1. As4S6 (Fd-3m): r2SCAN+rVV10 cell volume (80 atoms) 2555 Å³
2. C8H7SbTe2 (P21): rVV10 cell volume (36 atoms) 508.9 Å³
3. CsLi2Bi (Pmmn): DFT (r2SCAN) cell volume (8 atoms) 270.3 Å³, volume per atom 33.78 Å³
4. TaNbMo2 (Pm): revTPSS cell volume 66.23 Å³, number of atoms in the cell 4
5. VF3 (C2/m): rVV10 cell volume (16 atoms) 216.9 Å³, volume per atom 13.56 Å³
6. YSc2InN4 (I4/mmm): PET-OMAD-S (machine-learned potential) cell volume (16 atoms) 197.7 Å³
7. BaPbTe2 (P4/mmm): DFT (PBEsol) cell volume 151.5 Å³, number of formula units Z 1
8. ScZr4TiPb4 (P4/m): DFT (PBEsol) cell volume (Z = 1) 228.8 Å³